{"compound": "ZnCdMgS₃", "space_group": "P3m1, No. 156", "method": "PBE", "unit cell volume [Å³]": 276.6, "number of formula units Z": 2}
{"compound": "vanadium trichloride", "space_group": "R3̄, No. 148", "method": "PBEsol", "unit cell volume (hexagonal axes) [Å³]": 553.7, "number of formula units Z": 6}
{"compound": "Sn₈Mg₁₆Ge₈AsN₃₁", "space_group": "P1, No. 1", "method": "HSEsol", "unit cell volume [Å³]": 819.2, "number of atoms in the cell": 64}
{"compound": "Zn₃Mg₄O₇", "space_group": "R3m, No. 160", "method": "rigid-ion Morse (force field)", "unit cell volume (hexagonal axes) [Å³]": 391.5, "number of formula units Z": 3}
{"compound": "MnYBaS₄", "space_group": "P1̄, No. 2", "method": "r2SCAN", "unit cell volume (Z = 2) [Å³]": 342.0, "volume per atom [Å³]": 24.43}
{"compound": "MoWTiSi₆", "space_group": "Fmm2, No. 42", "method": "MACE-MPA-0 (machine-learned potential)", "unit cell volume (36 atoms) [Å³]": 485.3, "volume per atom [Å³]": 13.48}
{"compound": "AgMg₂Nd", "space_group": "Fm3̄m, No. 225", "method": "r2SCAN", "unit cell volume (16 atoms) [Å³]": 362.4}
{"compound": "V2Si2O9", "space_group": "C2/c", "method": "r2SCAN", "unit cell volume (Z = 4) [Å³]": 636.5, "volume per atom [Å³]": 12.24}